Task: estimate the DD-RSH-CAM result for cerium at the aluminum position in aluminum nitride.
Answer: 0–0 transition energy for electron capture starting from charge state +1 3.33 eV, relaxation energy E_rel (electron capture, initial charge +1) 0.86 eV, average vibrational quantum for electron capture by a centre of charge +1 91 meV, lower bound on the Huang–Rhys factor S for electron capture in charge state +1 9.4, classical electron capture barrier ΔEb (initial charge +1) 1.78 eV and free-to-bound emission peak (radiative electron capture, initial q = +1) 2.47 eV

Task: estimate the r2SCAN meta-GGA result for MoRhPt₃ (Cm, No. 8).
Answer: average interband ε₂ between 800 and 2500 nm 80

Task: estimate the DD-r²SCANH result for InSiS₃ (P3̄1m, No. 162) (-0.5% isotropic strain within the (0001) plane).
Answer: calculated bandgap energy 2.79 eV

Task: estimate the r2SCAN meta-GGA result for NiPd₂ (I4/mmm, No. 139).
Answer: modulus of rigidity (G) 72.0 GPa, Young's modulus of elasticity 192 GPa, Poisson ratio 0.33, density ρ 11 g/cm^3, bulk modulus (K) 188 GPa and Ranganathan–Ostoja-Starzewski anisotropy index 0.97

Q: What does r2SCAN meta-GGA give for YScIn₂ (P4/mmm, No. 123)?
A: The average partial charge on yttrium by Bader partitioning is 1.34 e, the average partial charge on scandium by Bader partitioning is 1.24 e and the average partial charge on indium by Bader partitioning is -1.29 e.

Task: estimate the r2SCAN meta-GGA result for Ba₂MgRuO₆ (Fm3̄m, No. 225).
Answer: calculated band gap of the insulating spin channel 1.08 eV

Q: What does mBEEF give for Cu₂As (P4/nmm, No. 129)?
A: The formation energy per atom is -0.02 eV atom⁻¹.

Task: estimate the r2SCAN meta-GGA result for Ti₂Rh₉Cu (P4/mmm, No. 123).
Answer: average volume of titanium atoms by Bader partitioning 8.8 Å^3, average volume of rhodium atoms by Bader partitioning 15.2 Å^3 and average volume of copper atoms by Bader partitioning 10.5 Å^3